Simulation summary

- WMoSe4 (#187), Gd replacing W: r2SCAN+rVV10 with HSE06 band edges (remark: further charges may be stable) number of unpaired spins in the 0 charge state (4f electrons not counted) 3
- Zn4B6O13 (#217), Er replacing Zn: r2SCAN with HSE06 band edges (remark: further charges may be stable) number of unpaired spins in the +1 charge state (4f electrons not counted) 0.00, number of unpaired spins in the 0 charge state (4f electrons not counted) 1
- CsTmZnTe3 (#63), vacant Tm site: r2SCAN+rVV10 with HSE06 band edges (remark: further charges may be stable) number of unpaired spins in the +1 charge state (4f electrons not counted) 0.00, number of unpaired spins in the -1 charge state (4f electrons not counted) 0.00, number of unpaired spins in the -2 charge state (4f electrons not counted) 1, number of unpaired spins in the -3 charge state (4f electrons not counted) 0.00